First-principles data

r2SCAN gives orthorhombic La<sub>4</sub>AlGe<sub>3</sub> (space group Pmm2) a ΔE<sub>f</sub> of -0.8 eV per atom.

r2SCAN gives double perovskite NaLaMgTeO<sub>6</sub> a mean Bader charge on sodium atoms of 0.90 e, a mean Bader charge on lanthanum atoms of 2.18 e, a mean Bader charge on magnesium atoms of 1.78 e, a mean Bader charge on tellurium atoms of 3.46 e and a mean Bader charge on oxygen atoms of -1.39 e.